At the DFT (r2SCAN) level, Ca<sub>3</sub>NbO<sub>6</sub> [R-3, #148] shows an average volume per atom of 14.3 Å³/atom. According to DFT (r2SCAN), K<sub>2</sub>PbZr<sub>3</sub>O<sub>8</sub> [R3m, #160] has a closest Zr–O contact distance of 2.04 Å, a closest Pb–O contact distance of 2.24 Å and a closest K–O contact distance of 2.57 Å. As measured, Al2O3 (phase not stated) has a defect level above the valence band of 0.7 eV (for Mg, acceptor, Al site, hole emission energy, thermal annealing kinetics). As measured, Al2O3 (sapphire, R-3c) has a defect level above the valence band of 0.7 eV (single crystal, for Mg, 220 to 300 K, acceptor, thermal energy to free trapped hole, compensated crystals after UV excitation, thermal recombination kinetics). According to r2SCAN with HSE06 band edges, the Mg<sub>Al</sub> defect in theta-Al<sub>2</sub>O<sub>3</sub> (4i site at (0.34, 0, 0.18)) (remark: further charges may be stable) has a (0/1-) thermodynamic transition level above the valence band edge of 1.45 eV and a (0/1-) thermodynamic transition level below the conduction band edge of 5.11 eV. According to DFT (r2SCAN), Y<sub>3</sub>RhIr<sub>2</sub>InSn<sub>2</sub> [Amm2, #38] (remark: metallic, and in good metals electrons carry most of the heat) has a K/G of 3.06, a longitudinal sound velocity v<sub>L</sub> of 4.22 km/s, a S-wave velocity V<sub>S</sub> of 2.02 km/s, a v<sub>m</sub> of 2.27 km/s, a Debye temperature θ<sub>D</sub> of 245 K and an amorphous limit of the lattice thermal conductivity of 0.60 W m-1 K-1.